Measured properties

Task: give the experimental result for Tb3Fe5O12 (garnet, Ia-3d, Z = 8, 290 K, neutron powder diffraction).
Answer: unit cell volume 1920 Å³